First-principles data

When Cu7 Y2 Zn3 (P2/m) is calculated with r2SCAN meta-GGA, the average net Bader charge per Y atom is 1.71 e, the average net Bader charge per Cu atom is -0.42 e and the average net Bader charge per Zn atom is -0.17 e.